Computed values

Within r2SCAN+rVV10, C20H8N2S4 (P21) is found to have an energy separation ΔE to the next valence band of 0.00 eV.